Calculated properties

r2SCAN run on VCo2Ni2 [C2/m] finished: unit-cell volume (10 atoms) = 110.3 Å³
r2SCAN run on indium rhodium oxide In2Rh2O7 [Fd-3m] finished: unit-cell volume (88 atoms) = 984.7 Å³
r2SCAN run on potassium cadmium indium arsenide K3Cd2In2As4 [I-4m2] finished: unit-cell volume (22 atoms) = 639.8 Å³, volume per atom = 29.08 Å³
AM05 run on BaCd4La intermetallic [F-43m] finished: unit-cell volume = 645.4 Å³, number of atoms in the cell = 24
HSE06 run on Al4Ga5InP6Sb4 [C2] finished: unit-cell volume = 964.7 Å³, number of formula units Z = 2
r2SCAN run on RbSb2 [C2/m] finished: unit-cell volume (12 atoms) = 465.5 Å³
r²SCAN+rVV10 run on C16H24CoKO10 [R3] finished: unit-cell volume (hexagonal axes) = 1560 Å³, number of atoms in the cell = 156
PBEsol run on wurtzite indium monoarsenide [P63mc] finished: unit-cell volume = 112.9 Å³, number of formula units Z = 2